orthorhombic In2Ca2O5 (Ima2, No. 46) / r²SCAN (remark: signs depend on the cell's orientation) / ions' part of the Pockels coefficient (r33): -2.15 pm/V / ions' part of the Pockels coefficient (r51): 0.93 pm/V / ions' part of the Pockels coefficient (r13): 0.45 pm/V / ions' part of the Pockels coefficient (r42): 0.42 pm/V / ions' part of the Pockels coefficient (r23): 0.16 pm/V
tetragonal CuBaPS4 (I-4, No. 82) / r²SCAN and r²SCAN+rVV10 (remark: signs depend on the cell's orientation) / ions' part of the Pockels coefficient (r51): 6.31 pm/V / ions' part of the Pockels coefficient (r41): 6.25 pm/V / ions' part of the Pockels coefficient (r13): 1.35 pm/V / ions' part of the Pockels coefficient (r63): 0.37 pm/V
triclinic SnSb2Se5 (P1, No. 1) / r²SCAN and r²SCAN+rVV10 (remark: signs depend on the cell's orientation) / ions' part of the Pockels coefficient (r23): 6.15 pm/V / ions' part of the Pockels coefficient (r33): 5.82 pm/V / ions' part of the Pockels coefficient (r42): 3.64 pm/V / ions' part of the Pockels coefficient (r11): -1.42 pm/V / ions' part of the Pockels coefficient (r21): 2.57 pm/V / ions' part of the Pockels coefficient (r43): 0.74 pm/V
Ba2ZnGe2O7 (P-421m) / r²SCAN (remark: signs depend on the cell's orientation) / ions' part of the Pockels coefficient (r41): 0.74 pm/V / ions' part of the Pockels coefficient (r63): 0.20 pm/V
hexagonal Ba12Cl5F19 (P-62m, No. 189) / r²SCAN (remark: signs depend on the cell's orientation) / ions' part of the Pockels coefficient (r11): 0.23 pm/V
Zn2SiO4 (I-42d) / r²SCAN (remark: signs depend on the cell's orientation) / ions' part of the Pockels coefficient (r63): -0.10 pm/V / ions' part of the Pockels coefficient (r41): 0.08 pm/V
orthorhombic GaLa3O6 (Cmc2_1, No. 36) / r²SCAN (remark: signs depend on the cell's orientation) / ions' part of the Pockels coefficient (r51): -1.37 pm/V / ions' part of the Pockels coefficient (r13): -1.24 pm/V / ions' part of the Pockels coefficient (r23): -1.34 pm/V / ions' part of the Pockels coefficient (r33): 1.02 pm/V / ions' part of the Pockels coefficient (r42): -0.59 pm/V